{"compound": "Cu6ScO8Cl", "space_group": "Fm-3m", "method": "r²SCAN", "free-carrier plasma energy without interband screening [eV]": 1.36, "solar-weighted absorptance of an optically thick sample [%]": 73, "luminous transmittance of a 10 nm thick film [%]": 55, "average interband ε₂ between 800 and 2500 nm": 7.4}
{"compound": "(101) Sr2MgN2 surface", "space_group": "Ibam", "system": "top layer Sr, then N", "method": "r²SCAN", "outward displacement of the outermost Sr atoms relative to the slab centre [angstrom]": -0.16}